Calculated properties

| Formula | Symmetry | Method | Calculated minimum direct band gap [eV] | Calculated energy gap including spin-orbit interaction [eV] |
|---|---|---|---|---|
| GeSi3C4 | P-43m, cubic | HSE06 | 2.43 | 2.41 |